Calculated properties

MgFe2B2 [I4/mmm, tetragonal] / r2SCAN (remark: not the ground state; doubtful) / cell volume: 99.65 Å³ / number of formula units Z: 2
LuBi3O6 [R-3, rhombohedral] / r2SCAN / cell volume (hexagonal axes): 1013 Å³ / number of formula units Z: 6
strontium magnesium fluoride [P2_1, monoclinic] / PBE+D3 / cell volume: 972.0 Å³ / number of formula units Z: 12
NbFe3 [Pm-3m] / r2SCAN (remark: doubtful) / cell volume (4 atoms): 51.55 Å³